perovskite HoScO<sub>3</sub>; r2SCAN, harmonic; first phonon band gap edge ratio from r2SCAN (upper/lower, 1 when there is no gap): 1.02; upper limit of the r2SCAN phonon spectrum: 705 cm^-1; lowest optical phonon frequency ω<sub>opt</sub>(Γ) in r2SCAN (< 0 if imaginary): 78 cm^-1; centroid of the r2SCAN partial phonon DOS of O: 414 cm^-1; square root of the one-axis MSD of oxygen atoms at 298 K calculated with the r²SCAN functional: 0.083 angstrom; square root of the one-axis MSD of oxygen atoms at 0 K calculated with the r²SCAN functional: 0.0561 angstrom